At the HSE06+D3 level, SrCdSeS [R3m] shows an average volume per atom of 23.9 Å³/atom.
According to r2SCAN+rVV10, C7H3Br2NO5 [#14] has an E_above_hull of 401 meV atom⁻¹, an atomization energy per atom of 4.94 eV per atom and a volumetric mass density of 2.54 g/cc.
At the r2SCAN+U shifted to the HSE06 gap level, CrS2IO8 [#12] shows a refractive index (589 nm, 32° from c) of 1.70, a refractive index along the b axis at 589 nm of 1.72 and a principal refractive index at 589 nm (44° from a) of 1.93.
According to r²SCAN, RuIr5Ga6 [Immm] has an absorptive part of the interband relative permittivity at 0.5 eV of 14, an absorptive part of the interband relative permittivity at 0.75 eV of 17, an absorptive part of the interband relative permittivity at 1 eV of 17, an absorptive part of the interband relative permittivity at 1.25 eV of 20, an absorptive part of the interband relative permittivity at 1.5 eV of 19 and an absorptive part of the interband relative permittivity at 2 eV of 16.
According to r²SCAN, Sr3ZnPtO6 [#167] (temp. 300 K) has a frequency at which the normalised accumulated lattice thermal conductivity reaches 50% of 59 cm-1 and a frequency at which the normalised accumulated lattice thermal conductivity reaches 90% of 233 cm-1.
At the HSE12s level, W2PtPd3 [#25] shows a calculated band gap E_g of 0.00 eV.
According to r2SCAN+rVV10, C18H16Cl2N2O10 [#2] has a B_0 of 14 GPa.
At the r²SCAN level, Ar diffusing interstitially in GaP (gallium monophosphide) (neutral) shows a three-dimensional diffusion barrier of 0.86 eV.